Computed values

According to PBE0, ZnTe (space group F-43m) has an a-axis lattice constant of 6.143 Å. In the lab, it shows a = 6.103 Å (cubic).
At the r²SCAN level, NbSiBi (space group P4/nmm) shows an a-axis lattice constant of 3.726 Å, a unit-cell parameter c of 8.456 Å, a D_calc of 9.333 g/cm³, a mean distance to the closest neighbouring atom of 2.744 Å and an average bond length from Bi to its 9 closest atoms of 3.167 Å.
According to PBEsol, PtRu3La2 (space group R-3m) has an a-axis lattice constant of 5.295 Å, a unit-cell parameter c of 13.74 Å, a D_calc of 11.59 g/cm³ and a mean distance to the closest neighbouring atom of 2.823 Å.
At the r²SCAN level, CdY2Ge2 (space group P4/mbm) shows an a-axis lattice constant of 7.306 Å and a unit-cell parameter c of 4.190 Å.
According to r²SCAN, CoIr2Mo (space group Amm2) has an a-axis lattice constant of 4.306 Å, a cell length b of 5.429 Å, a unit-cell parameter c of 9.353 Å, a D_calc of 16.38 g/cm³ and a mean distance to the closest neighbouring atom of 2.633 Å.
According to HSE06, MnBaSO (space group P21/m) ((010) in-plane biaxial strain of +1%) has an a-axis lattice constant of 4.130 Å, a cell length b of 6.136 Å, a unit-cell parameter c of 6.859 Å, a D_calc of 4.814 g/cm³, a mean distance to the closest neighbouring atom of 2.340 Å and a minimum first-shell distance around Mn of 1.987 Å.
According to r²SCAN, GaIn5As2Sb4 (space group Pm) (uniaxial strain ε = +1% along [010]) has an a-axis lattice constant of 7.104 Å, a cell length b of 4.124 Å, a unit-cell parameter c of 10.60 Å, a D_calc of 6.851 g/cm³, a mean distance to the closest neighbouring atom of 2.884 Å and a minimum first-shell distance around Sb of 2.971 Å.
At the r²SCAN level, P_O (2-fold site) in wolframite-type VInO4 (dopant: P, 6.25%) shows an a-axis lattice constant of 4.841 Å, a cell length b of 6.070 Å, a unit-cell parameter c of 5.005 Å, an average distance from the dopant atom to the nearest neighboring atom of 1.654 Å and a volumetric strain based on volume per atom of 10.12 %.